Computed values

[HSE06 hybrid DFT] ScFeC2 (100) surface (P4/nmm, #129), 8.3-Å-thick slab (remark: doubtful: the k-mesh, or the interpolation on it, may be too coarse): WF = 3.46 eV
[HSE06 hybrid DFT] RbCoSbF6 (P3, #143): max abs(m) in Co atomic spheres = 2.62 μ_B
[HSE06 hybrid DFT] Ag3TiF7 (R3m, #160) (remark: doubtful): harmonic average of the effective mass of holes over crystal directions = 3.339 m_0
[r²SCAN with HSE06 band edges] W contact to GaP(110) (remark: this method failed a lab check: a barrier's change between two contacts on one III–V crystal; this method failed a lab check: a barrier's change between two nitrides or other such compounds on Si or Ge): ΦBn = 1.10 eV, ΦBp = 1.14 eV
[r2SCAN meta-GGA] C15 TiCr2: E_f = 0.08 eV/atom
[r2SCAN meta-GGA] Cs3Y(PO4)2 (P21, #4): 5p orbital population per Cs atom (occupied states) = 5.9, occupied Cs 5p band center relative to the valence band maximum = -6.54 eV, 4d orbital population per Y atom (occupied states) = 1.2, occupied Y 4d band center relative to the valence band maximum = -3.27 eV, 3p orbital population per P atom (occupied states) = 1.1, occupied P 3p band center relative to the valence band maximum = -4.47 eV
[r2SCAN meta-GGA] Pd8PtZn2 (C2/m): mean Pd Bader volume = 15.3 Å3, mean Pt Bader volume = 17.4 Å3, mean Zn Bader volume = 10.8 Å3
[r2SCAN meta-GGA] Ca2Ru3CuGe4 (P-4m2, #115): G-modulus = 47.3 GPa, E = 123 GPa, Poisson ratio = 0.30, calculated density = 6.85 g/cm^3, bulk modulus B = 102 GPa
[r2SCAN meta-GGA] RhZn6 (Fm-3m, #225): mean Bader effective charge QB of Rh = -0.77 e, mean Bader effective charge QB of Zn = 0.13 e
[HSE06 hybrid DFT] BaCaTe4 (P4/nbm, #125), point defect Br_Te: (1-/0) CTL above the VBM = 0.07 eV, (1-/0) CTL below the CBM = 0.79 eV
[r²SCAN+rVV10] amorphous 69.3SiO2–19.6B2O3–11.1Al2O3 (mol%) (remark: a learned potential made the glass): mass density (ρ) = 2.196 g/cm^3, E = 59.919 GPa, average cation coordination = 3.727, avg. bond length = 1.580 Å, energy of formation ΔEf = -2.855 eV/atom
[r2SCAN meta-GGA] YSc5In2 (Pbam, #55): 5p orbital population per In atom (occupied states) = 2.8, barycentre of the filled part of the In 5p band referenced to the Fermi energy = -1.87 eV